Simulation summary

cesium rubidium indium phosphide (Cs2RbInP2) in Ibam, hydrogen in an interstitial position (H_i), in the growth environment that most promotes this defect by r2SCAN+rVV10 with HSE06 band edges => defect formation energy with EF halfway between the VBM and CBM 0.71 eV
Tm2CoIn8 intermetallic in P4/mmm by DFT (r2SCAN) => modulus of rigidity 34.9 GPa, E-modulus 89.4 GPa, Poisson's ratio 0.28, crystal density 8.84 g/cm³, modulus of hydrostatic compression 67.6 GPa, universal anisotropy index A^U 0.10
Sc8O3N5 in R-3m by DFT (r2SCAN) => resistivity × MFP, worst axis 13.2 ×10⁻¹⁶ Ω m²
Zr2Te in Pnma by DFT (r2SCAN) => mean Zr Bader volume 19.4 Å³, mean Te Bader volume 30.3 Å³
CsPrZnTe3 in Cmcm, at 300 K by r2SCAN+rVV10 => 3rd-order/2nd-order force ratio in percent for thermal displacements with classical statistics 23, percentage contribution of four-phonon processes to the scattering of heat-carrying phonons 12, wave-like tunneling share of κL in percent 10
lead titanate (PbTiO3) in Amm2 by r2SCAN+rVV10 => surface energy of the most stable facet and termination 0.66 J m⁻²
thallium scandium hafnium sulfide (Tl3Sc3HfS8) in R-3m by DFT (r2SCAN) => energy above the convex hull 0.0 meV atom⁻¹, E_coh per atom 4.87 eV atom⁻¹, crystal density 5.35 g/cm³, E_form (SOC) -1.619 eV atom⁻¹
MnCu4Hg5 intermetallic in P4/mmm, +2.4% equibiaxial strain in (001) by DFT-PBEsol (remark: doubtful) => E_strain 1.918 meV atom⁻¹
nickel palladium telluride (Ni2PdTe4) in Fd-3m by DFT (r2SCAN) => g(EF) 0.51 per eV per atom
Ag3TeS3I in R3m by DFT (r2SCAN) => r2SCAN-calculated gap in the absence of spin-orbit effects 1.31 eV
ordered Sr0.5Ca0.5Hf0.5Ti0.5O3 in F-43m by DFT (r2SCAN) => O quadrupolar coupling constant CQ (absolute value) 0.513 MHz, highest O NQR frequency 0.154 MHz
actinium rhodium oxide (AcRh2O6) in P-31m by DFT (r2SCAN) => dNN(Rh–O) 1.97 Å, dNN(Ac–O) 2.51 Å
barium iridium oxide (Ba7Ir6O19) in C2/m by DFT (r2SCAN) (remark: has imaginary modes; may be too low, without LO-TO splitting) => frequency of the highest phonon mode 688 cm^-1
VSe2 in R-3m by r2SCAN+rVV10 => plasma energy ħω_p 1.61 eV, rms band velocity at the Fermi level 2.19 ×10⁵ m/s, interconnect figure of merit ρλ 65.2 ×10⁻¹⁶ Ω m², smallest principal plasma frequency 0.26 eV, ωp,max 1.96 eV, ρλ product along the best axis 44.5 ×10⁻¹⁶ Ω m²
Zn2Fe3Ge in R-3m, on the lattice of Mg2Fe3Ge by PBEsol+DMFT => largest paramagnetic-state d-shell local moment at long times 1.753 Bohr magnetons, largest instantaneous d-electron local moment 2.283 Bohr magnetons
nickel platinum telluride (Ni2PtTe6) in C2/m by r2SCAN+rVV10 => computed band-gap energy (incl. SOC) 0.00 eV